[HSE06, with r²SCAN's spin-orbit correction] Cs3YBi2Se6 (C2/m), light: 520, lifetime: 1, gap: HSE06, bands: semilocal: calculated band gap in the cell = 1.84 eV
[HSE06, with r²SCAN's spin-orbit correction] ordered Ga0.5Al0.5Sb (I-42d), light: sun, lifetime: 1, gap: HSE06, bands: semilocal: calculated band gap in the cell = 1.21 eV
[HSE06, with r²SCAN's spin-orbit correction] Tl4SiS4 (Cc): calculated band gap in the cell = 2.27 eV; vs measured: Tl4SiS4 (phase not stated): band gap 2.2 eV